r²SCAN predicts that Ga₆PdRhBa₂ [R-3m] has a unit cell volume (hexagonal axes, Z = 3) of 667.8 Å³.

r²SCAN gives LiFe2N2 [P-4m2] a unit cell volume (5 atoms) of 49.80 Å³ and a volume per atom of 9.960 Å³.

PET-OMat-S+D3(BJ) (machine-learned potential) predicts that Sb₂TeSe₂ [C2/m] has a unit cell volume (Z = 4) of 564.0 Å³.

r²SCAN gives Ga7Pb2 [P-31m] a unit cell volume (Z = 1) of 195.0 Å³.

DFT-LDA gives Ge₅Se₅S [Cm] a unit cell volume of 479.3 Å³, a number of atoms in the cell of 22 and a volume per atom of 21.79 Å³.

PET-MAD-S 1.6 (machine-learned potential) gives orthorhombic BaF2 [Pnma] a unit cell volume of 215.0 Å³ and a number of formula units Z of 4.

GGA-PBEsol predicts that Sn₃AsTe₂ [C2/m] (remark: doubtful: it relaxed to a cell whose proportions differ from the given one's by over 8%) has a unit cell volume of 338.2 Å³ and a number of formula units Z of 2.

r²SCAN+rVV10 gives La₂NF [R-3m] a unit cell volume (hexagonal axes) of 216.4 Å³, a number of atoms in the cell of 12 and a volume per atom of 18.03 Å³.

r²SCAN predicts that ZnTe has a unit cell volume of 226.0 Å³ and a number of formula units Z of 4.

DFT-LDA gives Ge₂Si [I4/mmm] a unit cell volume of 102.2 Å³, a number of formula units Z of 2 and a volume per atom of 17.04 Å³.

PET-OMAD-S (machine-learned potential) predicts that SnGeO₄ [P-42₁m] has a unit cell volume of 129.1 Å³ and a number of formula units Z of 2.

GFN1-xTB (tight binding) gives GaB₅N₅P [Amm2] a unit cell volume (Z = 2) of 267.5 Å³.

r²SCAN predicts that Bi₂PbO₆ [P-31m] has a unit cell volume of 144.7 Å³ and a number of formula units Z of 1.

MACE-MPA-0 (machine-learned potential) gives Ir₂Co [P-3m1] a unit cell volume (Z = 1) of 40.67 Å³.

PET-MAD-S 1.6 (machine-learned potential) gives Ba8AuIn2 [C2/m] a unit cell volume (22 atoms) of 964.1 Å³.

r²SCAN+rVV10 gives Bi₃PoCl₇ [P3m1] a unit cell volume of 363.3 Å³ and a number of formula units Z of 1.

r²SCAN predicts that IrMnO₃ [R-3] (remark: not the ground state) has a unit cell volume (hexagonal axes) of 323.9 Å³ and a number of formula units Z of 6.

r²SCAN gives zircon (ZrSiO₄) a unit cell volume of 263.0 Å³ and a number of atoms in the cell of 24.

r²SCAN predicts that Hf8CoAu2 [C2/m] has a unit cell volume of 443.7 Å³ and a number of atoms in the cell of 22.

HSE12s predicts that InZn₅V₂ [C222] has a unit cell volume (16 atoms) of 267.1 Å³.

r²SCAN gives NbWC₂ [P31m] a unit cell volume of 139.7 Å³ and a number of formula units Z of 3.

r²SCAN+rVV10 predicts that ScBN₂ [Pmm2] has a unit cell volume of 82.31 Å³, a number of formula units Z of 2 and a volume per atom of 10.29 Å³.

r²SCAN predicts that GaTa₄Si [I422] has a unit cell volume (Z = 2) of 196.7 Å³ and a volume per atom of 16.39 Å³.

GGA-PBEsol predicts that HgCd₂Se₃ [P3m1] has a unit cell volume of 340.5 Å³, a number of formula units Z of 2 and a volume per atom of 28.38 Å³.

r²SCAN predicts that TiCa₂O₄ [I4/mmm] has a unit cell volume of 173.0 Å³ and a number of formula units Z of 2.

HSE06+D3 gives B2 AgMg [Pm-3m] a unit cell volume (Z = 1) of 34.14 Å³.

GGA-PBEsol predicts that AgScTe₂ [P-3m1] has a unit cell volume (Z = 1) of 100.3 Å³.

r²SCAN+rVV10 gives LaCaPS [R3m] a unit cell volume (hexagonal axes, Z = 3) of 308.2 Å³.

MACE-MPA-0 (machine-learned potential) predicts that AlRuLa₂O₆ [I4/m] has a unit cell volume (20 atoms) of 238.9 Å³ and a volume per atom of 11.94 Å³.

GGA-PBEsol predicts that Ru3Pt2NiAl2 [P4/mmm] has a unit cell volume of 106.6 Å³ and a number of formula units Z of 1.

GGA-PBEsol predicts that BaHTeI [P63mc] has a unit cell volume (Z = 2) of 284.9 Å³.

r²SCAN+U predicts that PuIn₃Br₆ [P2₁/c] has a unit cell volume of 732.4 Å³ and a number of atoms in the cell of 20.